monoclinic ordered SnMnS1.5Te0.5 in Pm by DFT (r2SCAN) -> unit cell volume (8 atoms) 212.5 Å³